Calculated properties

matlockite (PbClF) (P4/nmm) was studied in r2SCAN meta-GGA, where its unit cell volume equals 122.9 Å³ and its number of atoms in the cell equals 6.
B₄SnZn (Pmmm) was studied in DFT (PBEsol), where its unit cell volume (Z = 1) equals 62.51 Å³.